Simulation summary

formula & symmetry & theory & remark & result & lab value \\
\hline
tetragonal AgAlMg₂Te₄ & No. 121 & r2SCAN+rVV10 & - & 50 K vibrational entropy 62.4 J/(mol K); 100 K vibrational entropy 137.6 J/(mol K); 200 K vibrational entropy 245.6 J/(mol K); 298 K vibrational entropy 318.4 J/(mol K); 600 K vibrational entropy 453.6 J/(mol K); 1000 K vibrational entropy 554.4 J/(mol K) & - \\
monoclinic GaNi₅ & No. 12 & r2SCAN & - & energy above the convex hull 30 meV/atom; energy of cohesion 4.51 eV/atom; N(E_F) 0.88 per eV per atom; γ_bare 12.48 mJ/(mol K²); theoretical density 9.22 g cm⁻³ & - \\
Ni₃Sn alloyed with Au at 9 of 18 Ni positions & - & r2SCAN & it fails the test of stability & volume change on formation from the elements -8.68 %; formation energy (E_form) -0.0364 eV/atom; formation energy relative to competing phases 0.13 eV/atom & - \\
Sc2NbSi2 & P4/mbm & PBEsol+DMFT & doubtful: differences from other cells or methods may come from unequal k-meshes, smearings or other settings & Sommerfeld coefficient γ 9.970 mJ/(mol K²) & - \\
Ge2MoN4 & P63/mmc & PET-MAD, harmonic, at constant volume, on a structure that the potential relaxed and DFT didn't & - & harmonic vibrational heat capacity at T = 298 K using a machine-learning force field (MLFF) 116.9 J/(mol K) & - \\
monoclinic Ca₂F₂Mg₅O₂₂Si₈ & No. 12 & r2SCAN & - & 50 K vibrational entropy 16 J/(mol K); 100 K vibrational entropy 94 J/(mol K); 200 K vibrational entropy 324 J/(mol K); 298 K vibrational entropy 542 J/(mol K); 600 K vibrational entropy 1069 J/(mol K); 1000 K vibrational entropy 1521 J/(mol K) & standard entropy 541.4 J/(mol K) (fluor-tremolite, 298 K) \\
tetragonal HfIr₂LaTi & No. 119 & r2SCAN & - & energy above the convex hull 20 meV/atom; energy of cohesion 6.71 eV/atom; N(E_F) 0.92 per eV per atom; γ_bare 10.80 mJ/(mol K²); theoretical density 11.7 g cm⁻³; formation energy per atom including spin-orbit coupling -0.873 eV/atom & - \\
orthorhombic Ir₂NiZn₈ & No. 71 & r2SCAN & - & energy above the convex hull 66 meV/atom; energy of cohesion 2.98 eV/atom; N(E_F) 0.29 per eV per atom; γ_bare 7.5 mJ/(mol K²); theoretical density 10.54 g cm⁻³; formation energy per atom including spin-orbit coupling -0.186 eV/atom & - \\
monoclinic Co₂La₃Si₄ & No. 12 & r2SCAN & - & energy above the convex hull 67 meV/atom; energy of cohesion 5.09 eV/atom; N(E_F) 0.43 per eV per atom; γ_bare 9.18 mJ/(mol K²); theoretical density 5.92 g cm⁻³ & - \\
CaMg2Se3 & Immm & r2SCAN & - & 50 K vibrational entropy 19.2 J/(mol K); 100 K vibrational entropy 69.0 J/(mol K); 200 K vibrational entropy 151.2 J/(mol K); 298 K vibrational entropy 206.4 J/(mol K); 600 K vibrational entropy 307.8 J/(mol K); 1000 K vibrational entropy 384.0 J/(mol K) & - \\
tetragonal Al₄Co₂GaZr & No. 139 & r2SCAN & - & energy above the convex hull 8 meV/atom; energy of cohesion 4.58 eV/atom; N(E_F) 0.36 per eV per atom; γ_bare 6.72 mJ/(mol K²); theoretical density 5.61 g cm⁻³ & - \\
beta-zinc metaphosphate (ZnP2O6) & - & r2SCAN & - & 50 K vibrational entropy 18.0 J/(mol K); 100 K vibrational entropy 49.5 J/(mol K); 200 K vibrational entropy 109.8 J/(mol K); 298 K vibrational entropy 160.2 J/(mol K); 600 K vibrational entropy 278.1 J/(mol K); 1000 K vibrational entropy 380.7 J/(mol K) & - \\
hexagonal B₄C₃Ta₂TiW₂ & No. 187 & r2SCAN, harmonic & - & first phonon band gap edge ratio from r2SCAN (upper/lower, 1 when there is no gap) 1.32; r2SCAN zero-point vibrational energy 88.4 meV/atom; vibrational entropy S_vib at 298 K (r2SCAN) 169 J/(mol K) & - \\
cubic BaMgSrZn & No. 216 & r2SCAN & - & energy above the convex hull 87 meV/atom; energy of cohesion 1.81 eV/atom; N(E_F) 0.80 per eV per atom; γ_bare 7.56 mJ/(mol K²); theoretical density 3.68 g cm⁻³ & - \\
PdCrTe4 & C2/m & r2SCAN+rVV10 & - & energy above the convex hull 23 meV/atom; energy of cohesion 3.38 eV/atom; N(E_F) 0.35 per eV per atom; γ_bare 4.92 mJ/(mol K²); theoretical density 7.26 g cm⁻³; formation energy per atom including spin-orbit coupling -0.345 eV/atom & - \\
TaB2 & Pmmn & PBEsol & - & softest optical mode frequency at q = 0 (negative if unstable) 143.5 cm⁻¹; average linear CTE at 300 K 4.541 ppm/K; overall Grueneisen parameter (T = 300 K) 1.234; Cp (300 K) 53.31 J/(mol K); entropy S at T = 298.15 K 49.02 J/(mol K) & TaB2 (P6/mmm): heat capacity 48.12 J/(mol K) (298.15 K), standard entropy 44.4 J/(mol K) (298 K); TaB2 (hexagonal, P6/mmm): linear thermal expansion coefficient 8.46 10⁻⁶/K \\